Simulation summary

With r²SCAN+SOC, we obtain for Br6InPbSc (P312) a valence-band spin splitting of 82 meV and a magnitude of the conduction-band spin splitting of 79 meV.
With r2SCAN meta-GGA, we obtain for Rb2Zn5As4 (Cmcm) a 11 component of the elastic stiffness tensor in Voigt notation of 113 GPa, a 12 component of the elastic stiffness tensor in Voigt notation of 26.8 GPa, a 13 component of the elastic stiffness tensor in Voigt notation of 27.2 GPa, a 22 component of the elastic stiffness tensor in Voigt notation of 84.7 GPa, a 23 component of the elastic stiffness tensor in Voigt notation of 19.0 GPa and a 33 component of the elastic stiffness tensor in Voigt notation of 117 GPa.
With HSE06+D3, we obtain for CO2 (Pa-3) (at 4 GPa) a cell length a of 5.229 Å, a density ρ of 2.045 g/cm3, a mean nearest-neighbor separation of 1.159 Å, a minimum distance from C to its nearest neighbors of 1.159 Å, a first-shell C bond distance (max.) of 1.159 Å and a ΔV/V of -21.30 %. Measurements on CO2 (cubic, CO2 type, Pa-3) at ambient pressure find a = 5.575 Å (83 K). Measurements on CO2 (cubic, Pa-3) at ambient pressure find a density of 1.56 g/cm³ (194 K).
Calculations on C4Ge4Si6SnTa (Amm2) with DFT (PBEsol) yield a calculated band-gap energy of 0.00 eV.
With r2SCAN meta-GGA, we obtain for Na2O8PdS2 (P-1) a 4d-projected electron count per Pd site in the occupied bands of 8.6, a normalized first moment of the occupied Pd 4d projected density of states about the VBM of -1.30 eV, a 3p-projected electron count per S site in the occupied bands of 1.2, a normalized first moment of the occupied S 3p projected density of states about the VBM of -7.09 eV, a 2p-projected electron count per O site in the occupied bands of 4.9 and a normalized first moment of the occupied O 2p projected density of states about the VBM of -3.93 eV.
With r2SCAN meta-GGA, we obtain for V2WPd (Cmmm) an average V Bader charge of 0.71 e, an average W Bader charge of -0.59 e and an average Pd Bader charge of -0.83 e.
Calculations on a Mo3Ta(101) slab (P4/nmm) (9.2 Å film) with HSE06 hybrid DFT yield a vacuum work function of 3.78 eV.
With r²SCAN+SOC, we obtain for rhombohedral silver bismuth selenide (R-3m) (remark: The undoped crystal's own electrons and holes change the coefficient by 10 μV/K or more up to 10¹⁸ per cm³ at 300 K, up to 10¹⁹ at 600 K and up to 10²⁰ at 900 K, and the second set's often at heavier doping and lower temperature too. Those values hang on the gap, and on giving electrons and holes the same relaxation time. r2SCAN usually makes a gap too narrow. HSE06 gives these bands a gap of 0.38 eV) a σaa/τ at zero doping and T = 300 K of 0.049 ×10¹⁸ per Ω m s, a σaa/τ at zero doping and T = 600 K of 1.5 ×10¹⁸ per Ω m s, a σaa/τ at zero doping and T = 900 K of 5.8 ×10¹⁸ per Ω m s, an intrinsic electrical conductivity in the c direction divided by the relaxation time at 300 K of 0.024 ×10¹⁸ per Ω m s, an intrinsic electrical conductivity in the c direction divided by the relaxation time at 600 K of 0.71 ×10¹⁸ per Ω m s and an intrinsic electrical conductivity in the c direction divided by the relaxation time at 900 K of 3.1 ×10¹⁸ per Ω m s.
Calculations on B4HfW3 (Pmm2) with PET-OMAD-S (machine-learned potential) yield an average volume per atom of 10.8 Å³ per atom.
Calculations on AuSb2Sn4 (C2/m) with r²SCAN+rVV10 yield a reflectance at 450 nm of 59 %, a reflectance at 550 nm of 60 %, a reflectance at 633 nm of 64 % and a reflectance at 650 nm of 65 %.
Calculations on Y2Cu2Sn (Immm) with r2SCAN meta-GGA yield a Fermi-level DOS including spin-orbit effects of 0.65 per eV per atom.
With r²SCAN+SOC, we obtain for Fe2P-type GePt2 (P-62m) (remark: The undoped crystal's own electrons and holes change the coefficient by 10 μV/K or more up to 10²¹ per cm³ at 300 K, up to 10²¹ at 600 K and up to 10²¹ at 900 K, and the second set's often at heavier doping and lower temperature too. Those values hang on the overlap, and on giving electrons and holes the same relaxation time. HSE06 gives these bands no gap) a ni at 300 K of 2.2e+21 per cm³, a ni at 600 K of 2.2e+21 per cm³ and a ni at 900 K of 2.3e+21 per cm³.